At the r2SCAN+rVV10 level, BaMg5Bi4 in P-3m1, #164 shows a cell volume V (10 atoms) of 306.5 Å³.